1. (10-11) 4H-elemental silver surface, half a plane of Ag termination above Ag and Ag: DFT-r2SCAN displacement of surface silver atoms away from the middle of the slab -0.14 Å
2. (001) Rh2RuCoLa8 surface [P2/m], half a plane of Rh termination above 2 La: DFT-r2SCAN displacement of surface rhodium atoms away from the middle of the slab -0.42 Å
3. (0001) zirconium monotelluride surface [P-6m2], half a plane of Te termination above Zr: DFT-r2SCAN displacement of surface tellurium atoms away from the middle of the slab 0.00 Å
4. Ba3Sn2O7 [Cmmm], (010) surface, ending in O over Ba: r2SCAN+rVV10 displacement of surface oxygen atoms away from the middle of the slab 0.00 Å
5. (100) Ca2P2Se6 surface [P21/c], Se termination above Se and Ca: DFT-r2SCAN displacement of surface selenium atoms away from the middle of the slab -0.13 Å